Calculated properties

beta-gallium(II) selenide by r2SCAN + SOC -> S (undoped, τ ∝ 1/DOS, 900 K) 301 μV/K
MnPd₅P (P4/mmm), lattice fixed to that of MnNi₅P by PET-OMat-S (machine-learned potential) -> lowest zone-center optical phonon frequency (negative if imaginary) 140.5 cm^-1
GaN covered by amorphous La₀.₆Si₀.₄O₁.₀₃N₀.₄₄ by r2SCAN with hybrid band edges (remark: a learned potential made the glass) -> valence band offset (barrier for holes from GaN into La₀.₆Si₀.₄O₁.₀₃N₀.₄₄) -0.434 eV
SmMg₂H₇(001) surface (P4₁2₁2), terminated by half a plane of H over Mg, H, SmH₃, H, Mg, 2 H, Mg, H, SmH₃, H, Mg, 2 H, Mg, H, SmH₃, H, Mg and 2 H by DFT (r2SCAN) -> H surface-atom displacement along the outward normal, referenced to the slab center 0.32 Å
KHfS₂F (P2₁/m), substitutional nitrogen on the sulfur site (NS), Wyckoff 2e, x = 0.68, y = 0.25, z = 0.97 by r2SCAN with HSE06 band edges (remark: further charges may be stable) -> charge-state transition level (+1/+3) referenced to the VBM 0.39 eV, charge-state transition level (+1/+3) under the CBM 2.36 eV, charge-state transition level (0/+1) referenced to the VBM 0.58 eV, charge-state transition level (0/+1) under the CBM 2.17 eV, charge-state transition level (−1/0) referenced to the VBM 0.59 eV, charge-state transition level (−1/0) under the CBM 2.16 eV
MgTi₂Te₄ (Fd-3m), j: 0.0, double counting: fixed, bands: pbesol, kelvin: 600 by PBEsol+DMFT at 600 K with J = 0 eV and a fixed double counting, paramagnetic -> PM-state E_gap (DMFT) 0.0 eV, DMFT mass enhancement 2.41, DMFT electronic specific heat coefficient per formula unit 77.7 mJ/(mol K²), largest long-lived local moment along one axis in paramagnetic DMFT 0.70 μ_B, largest single-axis instantaneous local moment from dynamical mean-field theory 1.46 μ_B
B1 barium sulphide by r2SCAN+rVV10 -> mean Bader charge on barium atoms 1.46 e, mean Bader charge on sulfur atoms -1.46 e
amorphous Al62La29Si9 oxide by r2SCAN+rVV10 (remark: a learned potential made the glass) -> harmonic specific heat at 100 K 0.201 kJ/(kg K), harmonic specific heat at 150 K 0.308 kJ/(kg K), harmonic specific heat at 200 K 0.396 kJ/(kg K), harmonic specific heat at 250 K 0.466 kJ/(kg K), harmonic specific heat at 300 K 0.521 kJ/(kg K), harmonic specific heat at 400 K 0.597 kJ/(kg K)